DFT results

cubic ZrIr2In in Fm-3m, cubic was studied in r2SCAN+rVV10, where its volume of the conventional unit cell equals 275.0 Å³, its number of atoms in the cell equals 16 and its volume per atom equals 17.19 Å³.

Within PBEsol, Hf2PtPd in P4/mmm is found to have a unit cell volume (4 atoms) of 71.06 Å³.

orthorhombic Cs4Au2PBi in Amm2, orthorhombic was studied in MS0, where its unit-cell volume (16 atoms) equals 647.7 Å³.

Within PBEsol, orthorhombic BaSn2 in Pnma, orthorhombic is found to have a unit cell volume of 820.2 Å³, a number of formula units Z of 8 and a volume per atom of 34.17 Å³.

monoclinic Sn2SiGe4C in Pm, monoclinic was studied in PBEsol, where its cell volume equals 175.0 Å³ and its number of atoms in the cell equals 8.

orthorhombic Sc2NiB4 in Ibam, orthorhombic was studied in SevenNet-l3i5 (machine-learned potential), where its cell volume V (Z = 4) equals 343.9 Å³.

Within PBE, orthorhombic MoReS2Te2 in Imm2, orthorhombic is found to have a unit cell volume (Z = 4) of 537.8 Å³.

Within r²SCAN, trigonal MnFeAl10 in P312, trigonal is found to have a conventional cell volume (12 atoms) of 177.1 Å³.

orthorhombic TaV2Si6 in C222, orthorhombic was studied in r²SCAN, where its unit cell volume equals 237.7 Å³, its number of formula units Z equals 2 and its volume per atom equals 13.21 Å³.

m-HfO2 was studied in SevenNet-0 (machine-learned potential), where its unit cell volume (Z = 4) equals 139.6 Å³ and its volume per atom equals 11.63 Å³.

Within r²SCAN, tetragonal HgZnSb in P4/nmm, tetragonal is found to have a volume of the conventional unit cell of 155.6 Å³, a number of atoms in the cell of 6 and a volume per atom of 25.94 Å³.

hexagonal ZrTiSi in P-62m, hexagonal was studied in PET-OMat-S (machine-learned potential), where its cell volume V equals 159.0 Å³, its number of atoms in the cell equals 9 and its volume per atom equals 17.67 Å³.

triclinic Sn3GeS8 in P1, triclinic was studied in PBEsol, where its unit cell volume equals 314.9 Å³ and its number of formula units Z equals 1.

Within PET-MAD-S 1.6 (machine-learned potential), monoclinic Mo2HfTaC2N2 in C2/m, monoclinic is found to have a cell volume V of 346.2 Å³ and a number of atoms in the cell of 32.

La2Rh12Si7 in P-6 was studied in r²SCAN, where its unit-cell volume equals 318.4 Å³ and its number of formula units Z equals 1.

cubic La4PoTe3 in Pm-3m, cubic was studied in PBEsol, where its cell volume equals 265.8 Å³ and its number of atoms in the cell equals 8.

cubic YbAs in Fm-3m, cubic was studied in AM05, where its conventional cell volume (Z = 4) equals 185.4 Å³ and its volume per atom equals 23.17 Å³.

C2GeSi9 in P3m1 was studied in OFR2, where its volume of the conventional unit cell (12 atoms) equals 203.3 Å³.

Within rMS-RPBEl, TiTa2Mo in F-43m is found to have a cell volume V of 269.7 Å³ and a number of formula units Z of 4.

Within HSE06, Mg4SSe2Te in R3m is found to have a unit cell volume (hexagonal axes) of 650.3 Å³ and a number of atoms in the cell of 24.

Within r²SCAN, GaAl2B2P4N in Imm2 is found to have a unit cell volume (20 atoms) of 295.1 Å³.

Within PBE, paratellurite (TeO2) is found to have a unit cell volume (Z = 4) of 186.1 Å³ and a volume per atom of 15.51 Å³.

monoclinic Ga4Te2SeS in Pm, monoclinic was studied in MACE-MPA-0+D3(BJ) (machine-learned potential), where its cell volume V (8 atoms) equals 209.1 Å³ and its volume per atom equals 26.13 Å³.

triclinic Pr2RhNpO8 in P-1, triclinic was studied in r²SCAN, where its unit-cell volume equals 176.3 Å³ and its number of atoms in the cell equals 12.

Within r2SCAN+rVV10, HgPbF6 in R-3 is found to have a unit-cell volume (hexagonal axes) of 366.3 Å³ and a number of formula units Z of 3.

Within r²SCAN, tetragonal SrCaZr2O6 in I-42m, tetragonal is found to have a unit cell volume of 271.2 Å³ and a number of formula units Z of 2.

orthorhombic NiSi in Pnma, orthorhombic was studied in r²SCAN, where its unit cell volume (Z = 4) equals 95.15 Å³.

Within PET-OMat-S (machine-learned potential), orthorhombic Ru3Co in Imm2, orthorhombic is found to have a unit cell volume of 104.2 Å³ and a number of atoms in the cell of 8.

Within r²SCAN, orthorhombic CsLiCu2Br4 in I222, orthorhombic is found to have a unit cell volume (16 atoms) of 516.9 Å³.

Within r2SCAN+rVV10, monoclinic GdInCl6 in C2, monoclinic is found to have a conventional cell volume of 454.1 Å³ and a number of atoms in the cell of 16.

NaAgC2 in P4/mmm was studied in MACE-MPA-0 (machine-learned potential), where its unit cell volume (Z = 1) equals 78.47 Å³.

CaMnRuP2 in F222 was studied in PET-OMat-S (machine-learned potential), where its unit cell volume (Z = 4) equals 314.0 Å³.